Computed values

## K2CaNpTe4 (P2/m, no. 10)
r²SCAN+rVV10 results
electrons per atom (filled shells, K 3p): 6.0
band centre from the valence band top (filled shells, K 3p): -13.46 eV
electrons per atom (filled shells, Np 6d): 2.3
electrons per atom (filled shells, Np 5f): 4.0
band centre from the valence band top (filled shells, Np 5f): -0.87 eV
electrons per atom (filled shells, Te 5s): 1.7

## CsGaVF6 (P312, no. 149)
r²SCAN+U results
electrons per atom (filled shells, Cs 5p): 6.0
band centre from the valence band top (filled shells, Cs 5p): -8.58 eV
electrons per atom (filled shells, Ga 4s): 0.4
band centre from the valence band top (filled shells, Ga 4s): -9.32 eV
electrons per atom (filled shells, Ga 4p): 0.5
band centre from the valence band top (filled shells, Ga 4p): -7.46 eV